DFT results

Within PBEsol, CuAl2PTe2 (space group I-4m2) is found to have a conventional cell volume of 294.9 Å³ and a number of formula units Z of 2.

A15 PtNb3 (space group Pm-3n, #223) was studied in LDA, where its volume of the unit cell (8 atoms) equals 132.4 Å³.

Within r2SCAN+rVV10, La2SiTe (space group P63/mmc, #194) is found to have a unit cell volume (Z = 2) of 263.1 Å³.

Zn4BeS5 (space group I-4) was studied in r2SCAN+rVV10, where its conventional cell volume (20 atoms) equals 364.4 Å³ and its volume per atom equals 18.22 Å³.

Ir3VTi4 (space group I4/mmm, #139) was studied in r2SCAN, where its conventional cell volume equals 234.7 Å³ and its number of atoms in the cell equals 16.

MnSO4 (space group Pnma, #62) was studied in r2SCAN+U, where its conventional cell volume (24 atoms) equals 304.3 Å³.

Within r2SCAN, AlPd3Zr2 (space group P63/mmc, #194) is found to have a cell volume of 205.0 Å³ and a number of formula units Z of 2.

AlInGa2As4 (space group P3m1, #156) was studied in MACE-MPA-0 (machine-learned potential), where its conventional cell volume equals 200.9 Å³ and its number of formula units Z equals 1.

Within AM05, rutile MgF2 is found to have a volume of the unit cell (Z = 2) of 66.90 Å³ and a volume per atom of 11.15 Å³.

Ti2IrAl5 (space group C222) was studied in TM, where its volume of the unit cell equals 240.4 Å³, its number of atoms in the cell equals 16 and its volume per atom equals 15.02 Å³.

Ca(OH)Cl·5H2O (space group P1, #1) was studied in r2SCAN+D3, where its volume of the conventional unit cell equals 189.4 Å³ and its number of atoms in the cell equals 19.

Within PBEsol, AlGa2In2Sb5 (space group R3m, #160) is found to have a volume of the unit cell (hexagonal axes) of 932.1 Å³ and a number of atoms in the cell of 30.